DFT results

DFT-PBEsol predicts that InBi [P4/nmm] (remark: doubtful: it relaxed to a cell whose proportions differ from the given one's by over 8%) has a unit cell volume (4 atoms) of 117.1 Å³ and a volume per atom of 29.28 Å³.
r2SCAN-L predicts that TaCl₅ (tantalum pentachloride) [No. 12] has a unit cell volume (Z = 12) of 2010 Å³ and a volume per atom of 27.92 Å³.
DFT-PBE predicts that MoZrN₂ [No. 123] has a unit cell volume (4 atoms) of 44.69 Å³.
WC gives CoRuO₃ [No. 161] (remark: not the ground state; doubtful) a unit cell volume (hexagonal axes) of 285.5 Å³ and a number of formula units Z of 6.
DFT-r2SCAN gives CsSrBi [No. 129] a unit cell volume of 303.5 Å³, a number of atoms in the cell of 6 and a volume per atom of 50.58 Å³.
DFT-r2SCAN gives NaLiSn2 [R-3m] a unit cell volume (hexagonal axes, 12 atoms) of 314.0 Å³ and a volume per atom of 26.17 Å³.
optB86b-vdW gives AgSbSBr₂ [No. 63] a unit cell volume of 507.6 Å³ and a number of formula units Z of 4.
DFT-r2SCAN predicts that VMoN₂ [No. 187] has a unit cell volume (Z = 2) of 74.27 Å³ and a volume per atom of 9.283 Å³.
DFT-PBEsol gives CsKZnSiTe₄ [No. 23] a unit cell volume (16 atoms) of 529.6 Å³.
revPBE predicts that Eu₃In₂P₄ [No. 58] has a unit cell volume of 469.3 Å³ and a number of formula units Z of 2.
DFT-r2SCAN predicts that Al3PAsSb [P3m1] has a unit cell volume of 144.7 Å³, a number of formula units Z of 1 and a volume per atom of 24.12 Å³.
DFT-r2SCAN predicts that Sr₉Y₂Bi₂Se₉ [No. 12] has a unit cell volume (44 atoms) of 1368 Å³.
DFT-PBE gives alpha-selenium dioxide a unit cell volume of 402.0 Å³ and a number of formula units Z of 8.
DFT-r2SCAN gives MgTaRu₂ [No. 123] a unit cell volume (4 atoms) of 61.21 Å³.
MACE-MPA-0 (machine-learned potential) gives LiBSe₂ [No. 122] a unit cell volume (Z = 4) of 289.9 Å³.
r2SCAN-L gives Cu6GaGe [P-6m2] a unit cell volume (Z = 1) of 100.2 Å³ and a volume per atom of 12.53 Å³.